compound; symmetry; case; functional; directionally averaged lattice contribution to the thermal conductivity at room temperature (MLFF + BTE) [W/m·K]; largest principal value of the lattice thermal conductivity tensor at room temperature (machine learning interatomic potential, phonon BTE) [W/m·K]; lattice contribution to the thermal conductivity at room temperature, minimized over direction (Boltzmann equation, ML interatomic potential) [W/m·K]; ratio of κL along the most conductive direction to that along the least conductive at room temperature (Boltzmann transport, ML interatomic potential); κL,avg (300 K, isotopically pure, BTE, MLIP) [W/m·K]; mean relative phonon linewidth at room temperature (BTE, machine-learning potential) [%]; lab value
MoLa6O12; R-3; temperature: 300; Boltzmann equation in PET-MAD, on a structure that the potential relaxed and DFT didn't; 2.24; 2.56; 2.08; 1.23; 2.24; 4.6; -
BiCaNa; Pnma; temperature: 300; Boltzmann equation in PET-MAD (on a structure that the potential relaxed and DFT didn't); 0.60; 0.70; 0.50; 1.47; 0.60; 5.7; -
InRhO3; R3c; temperature: 300; Boltzmann equation in PET-OMAD, on a structure that the potential relaxed and DFT didn't; 18.13; 19.13; 16.12; 1.19; 18.15; 1.0; -
RhCoNa2O4; R-3m; temperature: 300, grain: 20; Boltzmann equation in PET-MAD, on a structure that the potential relaxed and DFT didn't; 28.11; 38.94; 6.44; 6.05; 28.12; 1.0; -
Hf5N4Se4; P2/m; temperature: 300; Boltzmann equation in PET-MAD, on a structure that the potential relaxed and DFT didn't; 5.87; 8.36; 3.09; 2.71; 6.01; 0.9; -
OsFeTiSi; P4/nmm; temperature: 300; Boltzmann equation in PET-OMat, on a structure that the potential relaxed and DFT didn't; 16.90; 18.76; 13.18; 1.42; 17.57; 0.5; -
PtPdMgO4; Imma; temperature: 300; Boltzmann equation in PET-MAD, on a structure that the potential relaxed and DFT didn't; 19.43; 23.78; 12.03; 1.98; 19.95; 1.1; -
B2O3; C2; temperature: 300; Boltzmann equation in PET-MAD, on a structure that the potential relaxed and DFT didn't; 3.62; 6.01; 1.45; 4.14; 3.81; 7.3; B2O3 (amorphous): thermal conductivity 0.52 W/(m K) (298 K, hot-wire)
CsKSn2; C2/c; temperature: 300; Boltzmann equation in PET-MAD, on a structure that the potential relaxed and DFT didn't; 0.23; 0.25; 0.21; 1.16; 0.23; 5.7; -
SmAsO4; P6222; temperature: 300; Boltzmann equation in PET-OMat, on a structure that the potential relaxed and DFT didn't; 1.54; 2.40; 1.11; 2.17; 1.56; 5.2; -
AuReP4; C2/m; temperature: 300; Boltzmann equation in PET-MAD, on a structure that the potential relaxed and DFT didn't; 7.76; 10.10; 4.94; 2.05; 7.77; 1.1; -
NaRbCsPO4; P21/m; temperature: 300; Boltzmann equation in PET-MAD, on a structure that the potential relaxed and DFT didn't; 0.75; 0.84; 0.63; 1.33; 0.75; 7.3; -